Calculated properties

DFT (r2SCAN) gives Ti<sub>6</sub>Ga<sub>2</sub>C (No. 189) a ⟨q<sub>Bader</sub>⟩(Ti) of 0.93 e, a ⟨q<sub>Bader</sub>⟩(Ga) of -1.70 e and a ⟨q<sub>Bader</sub>⟩(C) of -2.16 e.
DFT (r2SCAN) predicts that La<sub>8</sub>ZnAl<sub>2</sub> (No. 71) has a ⟨q<sub>Bader</sub>⟩(La) of 0.58 e, a ⟨q<sub>Bader</sub>⟩(Zn) of -1.45 e and a ⟨q<sub>Bader</sub>⟩(Al) of -1.57 e.
DFT (r2SCAN) gives SrPF (No. 63) a ⟨q<sub>Bader</sub>⟩(Sr) of 1.60 e, a ⟨q<sub>Bader</sub>⟩(P) of -0.74 e and a ⟨q<sub>Bader</sub>⟩(F) of -0.87 e.
DFT (r2SCAN) predicts that Ca2MgIr4P3 (P-4m2) has a ⟨q<sub>Bader</sub>⟩(Ca) of 1.41 e, a ⟨q<sub>Bader</sub>⟩(Mg) of 1.59 e, a ⟨q<sub>Bader</sub>⟩(Ir) of -0.87 e and a ⟨q<sub>Bader</sub>⟩(P) of -0.30 e.
DFT (r2SCAN) predicts that Ba2Ta5O9 (P4/mmm) has a ⟨q<sub>Bader</sub>⟩(Ba) of 1.59 e, a ⟨q<sub>Bader</sub>⟩(Ta) of 1.81 e and a ⟨q<sub>Bader</sub>⟩(O) of -1.36 e.
DFT (r2SCAN) predicts that SrMg4Si2 (P42/mnm) has a ⟨q<sub>Bader</sub>⟩(Sr) of 1.36 e and a ⟨q<sub>Bader</sub>⟩(Si) of -3.05 e.
DFT (r2SCAN) predicts that CsRbPtF<sub>6</sub> (No. 163) has a ⟨q<sub>Bader</sub>⟩(Cs) of 0.95 e, a ⟨q<sub>Bader</sub>⟩(Rb) of 0.93 e, a ⟨q<sub>Bader</sub>⟩(Pt) of 2.02 e and a ⟨q<sub>Bader</sub>⟩(F) of -0.65 e.
DFT (r2SCAN) predicts that GdTiO<sub>3</sub>Cl (No. 12) has a ⟨q<sub>Bader</sub>⟩(Gd) of 2.17 e, a ⟨q<sub>Bader</sub>⟩(Ti) of 2.34 e, a ⟨q<sub>Bader</sub>⟩(O) of -1.25 e and a ⟨q<sub>Bader</sub>⟩(Cl) of -0.77 e.